Simulation summary

Q: What does rigid-ion Morse (force field) give for hexagonal Gd2O3 (P-3m1)?
A: The cell volume V (5 atoms) is 74.34 Å³.

Task: estimate the DFT (r2SCAN) result for MnAuB (Cmcm).
Answer: unit cell volume (12 atoms) 145.3 Å³

Q: What does PET-OMat-S (machine-learned potential) give for zinc-blende magnesium sulfide?
A: The unit cell volume is 184.8 Å³, the number of formula units Z is 4 and the volume per atom is 23.10 Å³.

Task: estimate the DFT (r2SCAN) result for LiBe2BO4 (I-42m).
Answer: cell volume V (16 atoms) 111.0 Å³ and volume per atom 6.940 Å³

Q: What does DFT-PBEsol give for Ge3Si (P-4m2)?
A: The unit-cell volume (4 atoms) is 87.99 Å³ and the volume per atom is 22.00 Å³.

Task: estimate the PET-OMat-S (machine-learned potential) result for MnCoP (Pnma).
Answer: cell volume V 135.6 Å³ and number of atoms in the cell 12

Q: What does PET-OMAD-S (machine-learned potential) give for AuSnBi (F-43m)?
A: The conventional cell volume is 321.1 Å³, the number of formula units Z is 4 and the volume per atom is 26.76 Å³.

Q: What does rev-vdW-DF2 give for PtTeCl2 (C2/m)?
A: The unit cell volume is 455.0 Å³ and the number of atoms in the cell is 16.

Task: estimate the r²SCAN+rVV10 result for Ba2GeI6 (P-3).
Answer: volume of the conventional unit cell (9 atoms) 350.3 Å³

Q: What does MACE-MPA-0 (machine-learned potential) give for CsCl-type silver fluoride?
A: The unit cell volume (2 atoms) is 28.24 Å³.

Task: estimate the MACE-MPA-0 (machine-learned potential) result for Y2CO (R-3m).
Answer: conventional cell volume (hexagonal axes) 187.0 Å³ and number of atoms in the cell 12

Task: estimate the PET-OMAD-S (machine-learned potential) result for Au2ZnCl4 (I-4).
Answer: unit cell volume 342.7 Å³, number of atoms in the cell 14 and volume per atom 24.48 Å³

Q: What does DFT (r2SCAN) give for Co3Si4 (Pnma)?
A: The conventional cell volume (28 atoms) is 333.2 Å³.

Task: estimate the HSE03 result for Hf2AlC MAX phase.
Answer: cell volume 133.1 Å³ and number of formula units Z 2

Task: estimate the DFT-PBEsol result for Cs2SCl4Br2 (I4/mmm).
Answer: unit cell volume (Z = 2) 546.1 Å³

Q: What does rev-vdW-DF2 give for wurtzite zinc sulfide (P63mc)?
A: The unit-cell volume is 79.20 Å³ and the number of atoms in the cell is 4.

Task: estimate the DFT-PBEsol result for Fe3Co4Ge2 (P-3m1).
Answer: cell volume 100.8 Å³ and number of atoms in the cell 9

Q: What does PET-MAD-S 1.6 (machine-learned potential) give for Ta2ZrAsP2 (Amm2)?
A: The volume of the conventional unit cell is 206.1 Å³ and the number of atoms in the cell is 12.

Task: estimate the BEEF-vdW result for ZrScC4 (P6/mmm).
Answer: volume of the unit cell 53.13 Å³ and number of formula units Z 1

Task: estimate the DFT (r2SCAN) result for Zr8NiPtAl2 (P422).
Answer: unit-cell volume 242.5 Å³, number of atoms in the cell 12 and volume per atom 20.20 Å³

Q: What does DFT (r2SCAN) give for La3AgO6 (P2/m)?
A: The unit cell volume is 154.9 Å³ and the number of formula units Z is 1.

Task: estimate the DFT (r2SCAN) result for CuAuZnPbSe4 (I-4).
Answer: unit cell volume 405.1 Å³ and number of formula units Z 2

Q: What does DFT (r2SCAN) give for Sr2PoO4 (Pbam)?
A: The unit-cell volume is 228.2 Å³, the number of formula units Z is 2 and the volume per atom is 16.30 Å³.

Q: What does hybrid DFT (HSE06) give for FeRuPt4 (Cmmm) (remark: doubtful)?
A: The unit cell volume (12 atoms) is 174.3 Å³.

Task: estimate the PET-OMat-S (machine-learned potential) result for Cu3Sn (P63/mmc).
Answer: unit-cell volume (8 atoms) 116.0 Å³

Q: What does SevenNet-0 (machine-learned potential) give for HgCd3S4 (P3m1)?
A: The cell volume is 212.0 Å³, the number of formula units Z is 1 and the volume per atom is 26.50 Å³.

Q: What does r²SCAN+rVV10 give for CsCuMgS2 (Cmme)?
A: The volume of the unit cell is 505.8 Å³ and the number of atoms in the cell is 20.

Task: estimate the DFT (r2SCAN) result for PbCa3O4 (Pm-3m).
Answer: volume of the unit cell 120.2 Å³ and number of atoms in the cell 8

Task: estimate the DFT (r2SCAN) result for BaTa12S8 (C2).
Answer: cell volume (Z = 2) 861.0 Å³

Task: estimate the DFT-PBEsol result for W2Mn3Co (R-3m).
Answer: volume of the conventional unit cell (hexagonal axes) 214.4 Å³ and number of formula units Z 3

Task: estimate the RPBE result for LaBiFe2O6 (R3).
Answer: unit-cell volume (hexagonal axes) 391.4 Å³ and number of formula units Z 3

Q: What does PET-OMat-S+D3(BJ) (machine-learned potential) give for WMoSTe3 (Cm)?
A: The unit cell volume is 273.0 Å³, the number of formula units Z is 2 and the volume per atom is 22.75 Å³.